Calculated properties

crystal; symmetry; functional; total (electronic + ionic) dielectric constant; experiment
LiNiPO4; Cmcm; r2SCAN+U and HSE06; 8; LiNiPO4 (Pnma): static permittivity = 5.18 (ceramic, microwave frequency, sintered at 825 C, over 95% dense)
CrSnVO6; P42nm; r2SCAN+U and HSE06; 36; -